A zinc dopant on a palladium site in AgPd2Sc2 (space group P4/mbm, #127) (1/12 substitution) was studied in DFT-r2SCAN, where its substitutional energy equals 1.03 eV. A tantalum dopant on an yttrium site in Ga2Co2Y (space group I4/mmm, #139) (1/5 substitution) was studied in PET-OMAD-S (machine-learned potential), where its substitutional energy equals 2.55 eV. Within PET-OMat-S (machine-learned potential), Ni substituting for Rh (13-fold site) in MoRh3Al2 (space group P4/mmm) (1 in 12) is found to have a substitutional energy of 0.79 eV. A chromium dopant on a titanium site in Ti2HfN (space group Cmmm, #65) (1/18 substitution) was studied in WC (remark: doubtful: it includes the strain energy of another functional's geometry), where its substitutional energy equals 1.20 eV. Within DFT-r2SCAN, a lithium dopant on a germanium site in alpha-quartz GeO2 (1/9 substitution) is found to have a substitutional energy of 6.77 eV. Within HSE06+D3(BJ), an arsenic dopant on a selenium site in Bi3SbSeTe5 (space group R3m, #160) (1/4 substitution) is found to have a substitutional energy of 1.18 eV. A germanium dopant on a nitrogen site (site 2 of 2) in anti-bixbyite Mg3N2 (1/16 substitution) was studied in DFT-HSE06, where its substitutional energy equals 5.27 eV.